Compound	Symmetry	Case	Method	Remark	Result
Ti2VMo3	Cmmm	-	r²SCAN	-	worst-axis resistivity scaling figure of merit ρ0 × λ 7.01 ×10⁻¹⁶ Ω m²
B3 beryllium telluride	-	-	strained cells' stresses (r2SCAN)	-	longitudinal elastic modulus (AMSET input) 116 GPa
lutetium tritelluride (LuTe3)	Cmcm, no. 63	p-type transport	r2SCAN+SOC	The undoped crystal's own electrons and holes change the coefficient by 10 μV/K or more up to 10²⁰ per cm³ at 300 K, up to 10²¹ at 600 K and up to 10²¹ at 900 K, and the second set's often at heavier doping and lower temperature too. Those values, of which some even have their sign reversed, hang on the overlap, and on giving electrons and holes the same relaxation time. r2SCAN can close a real gap	absolute Seebeck coefficient S(T = 300 K) at doping level N = 1e+18 cm⁻³ -4 μV K⁻¹; absolute Seebeck coefficient S(T = 300 K) at doping level N = 1e+19 cm⁻³ -4 μV K⁻¹
AgFe(SeO3)2 (1 0 0)	Pna21, no. 33	O-terminated, with O, Se, O and Ag beneath	r2SCAN+U	-	height of occupied surface states above the valence-band maximum (VBM) 0.57 eV; direction-averaged surface stress (tensile positive) -0.2 N/m